Computed values

Q: What does r2SCAN give for NaCaLuH6 [P-6] (-1% biaxial strain in the (0001) plane) (remark: without LO-TO splitting)?
A: The highest optical phonon frequency at Γ is 1273 cm^-1.

Q: What does HSE06 give for trigonal As1 Ti6 [No. 162] (remark: without LO-TO splitting)?
A: The highest optical phonon frequency at Γ is 363 cm^-1.

Task: estimate the r2SCAN result for orthorhombic Gd7 Lu1 O12 [No. 24] (remark: without LO-TO splitting).
Answer: highest optical phonon frequency at Γ 576 cm^-1

Task: estimate the PBEsol+D3 result for tetragonal Au1 La2 Li1 O2 Se2 [No. 115] (remark: without LO-TO splitting).
Answer: highest optical phonon frequency at Γ 459 cm^-1